Compound; Space group; Method; Result
WZ AlAs; -; r²SCAN+rVV10; "unit cell volume 90.92 Å³; number of formula units Z 2"
zinc-blende ZnS; F-43m; PET-MAD-S 1.6 (machine-learned potential); "unit cell volume 156.7 Å³; number of formula units Z 4; volume per atom 19.58 Å³"
NbVRu₂; P4/mmm; DFT (PBEsol); unit cell volume (4 atoms) 57.47 Å³
Sr₂Ga₂O₅; Ima2; r2SCAN meta-GGA; "unit cell volume 477.0 Å³; number of formula units Z 4; volume per atom 13.25 Å³"
ordered Ba₀.₁₂₅Sr₀.₈₇₅ZnO₂; Pm; HSEsol; unit cell volume (32 atoms) 434.9 Å³
SrCrFeP₂; I-4m2; r2SCAN meta-GGA; unit cell volume (10 atoms) 186.7 Å³
TiVP; Pnma; r²SCAN+rVV10; "unit cell volume 160.4 Å³; number of atoms in the cell 12; volume per atom 13.37 Å³"
HAsOBr₂; P-1; r²SCAN+D4; "unit cell volume 235.5 Å³; number of atoms in the cell 10"
cubic perovskite CsCdCl₃; -; SevenNet-0 (machine-learned potential); unit cell volume (Z = 1) 152.4 Å³
SrY₃HfN₅; P4/nmm; r2SCAN meta-GGA; unit cell volume (20 atoms) 313.4 Å³
ordered Hg₀.₂₅Cd₀.₇₅S₀.₇₅Se₀.₂₅; R3m; PBEsol+D3(BJ); "unit cell volume (hexagonal axes) 602.2 Å³; number of atoms in the cell 24; volume per atom 25.09 Å³"
NiAu₂CuSn₂; Immm; HSE06 hybrid DFT; "unit cell volume 212.2 Å³; number of formula units Z 2"
WRu₃; Pmmn; r2SCAN meta-GGA; "unit cell volume (8 atoms) 112.5 Å³; volume per atom 14.06 Å³"
ordered Sr₀.₅Ca₀.₅TiO₃; Imm2; r2SCAN meta-GGA; unit cell volume (20 atoms) 231.7 Å³
Al₆WO₁₂; P-1; HSE06 hybrid DFT; unit cell volume (38 atoms) 374.7 Å³
CuAl2O4; Fd-3m; r2SCAN meta-GGA; "unit cell volume 525.9 Å³; number of formula units Z 8; volume per atom 9.391 Å³"
In3N2As; I-4m2; PET-OMAD-S (machine-learned potential); unit cell volume (12 atoms) 229.5 Å³
BaSrScNbO₆; R3; r2SCAN meta-GGA; unit cell volume (hexagonal axes, Z = 3) 408.9 Å³
YSeF; P-6m2; HSE06 hybrid DFT; "unit cell volume 54.44 Å³; number of atoms in the cell 3; volume per atom 18.15 Å³"
ZrTiInC; P-6m2; PET-OMat-S (machine-learned potential); "unit cell volume 135.3 Å³; number of atoms in the cell 8"
Cs₂LiVS₄; Fddd; DFT (PBE); unit cell volume (Z = 8) 2042 Å³
TlLu(PO₄)₂; C2/m; HSE06 hybrid DFT; "unit cell volume 319.4 Å³; number of formula units Z 2; volume per atom 13.31 Å³"
Sc3Au2Pt; P4/mmm; mBEEF; unit cell volume (6 atoms) 112.0 Å³
MgInGa₄Se₈; F-43m; HSE12s; "unit cell volume 1306 Å³; number of atoms in the cell 56"